- CrOBr (chromium oxybromide) (Pmmn, #59): r²SCAN+rVV10 (remark: the magnetic order is undecided) net magnetic moment 3.0 μB/formula unit
- barium cobalt mercury oxide (Ba2CoHgO4) (P2/m, #10): PBEsol+SOC (remark: another spin order may be lower) net magnetic moment 2.99 μB per formula unit
- Co4Si3P (R3): r2SCAN total magnetic moment per formula unit 0.00 μB
- BiVO2F6 (Amm2): r²SCAN+rVV10 net magnetic moment 0.00 μB/formula unit
- tungsten titanium oxide (WTi2O6) (C2, #5): PBEsol (remark: another spin order may be lower) total magnetic moment 1.24 μB/formula unit
- GeSb2Te4 (GST124) (R3m, #160): r²SCAN+rVV10 net moment per formula unit 0.00 μB
- TlBeAsO4 (Pna21): r2SCAN total spin moment per formula unit 0.00 μB
- sodium magnesium zinc hydride (Na4Mg3ZnH12) (P-1, #2): r2SCAN magnetic moment 0.00 μB per formula unit
- KMnCl3 (potassium manganese chloride) (Pm-3m, #221): r²SCAN+rVV10 magnetic moment 0.00 μB per formula unit
- Pr8RhV4O20(AsO4)3 (I-42m, #121): r2SCAN (remark: 4f moments left out) magnetic moment 0.00 μB per formula unit
- Mn2P (P-62m): PBEsol net magnetic moment 3.44 μB/formula unit
- cobalt zinc boride (Co11Zn6B6) (Pmmm, #47): PBE magnetic moment per formula unit 0.00 μB